Calculated properties

Y3Zn2Al3 in Cmcm, #63 was studied in r²SCAN, where its unit cell volume equals 688.6 Å³ and its number of atoms in the cell equals 32.
Within MACE-MPA-0 (machine-learned potential), La2Zn6SiGe in Amm2, #38 is found to have a unit cell volume of 391.5 Å³ and a number of formula units Z of 2.